DFT results

When NbNiCuAl (#216) is calculated with r²SCAN, the colour CIELAB (L*) is 76, the colour CIELAB (a*) is 0.00, the colour CIELAB (b*) is 4 and the colour CIELAB (C*) is 4.
When the tetragonal Ba₄Sb₂O (001)/cubic Cs₂PbCl₆ (100) interface is calculated with r²SCAN+rVV10, the work of separation is 0.347 J/m², the shortest distance across is 2.86 Å and the interface dipole is -1.23 eV.
When Cs₆Br₂Cl₃F (#12) is calculated with r²SCAN+rVV10, the hole mass (along b) is 4.6 m_e, the hole mass (at 9° from c) is 5.3 m_e and the hole mass (at 9° from the normal to the bc plane) is 12 m_e.
We ran r²SCAN and HSE06 on KRhF₆ (#148) and found that its highest polar longitudinal frequency is 698 cm-1.